DFT results

According to r2SCAN+U, Y$_2$CeRb$_3$O$_6$ (C2/m, monoclinic) has a conventional cell volume of 426.2 Å³ and a number of atoms in the cell of 24.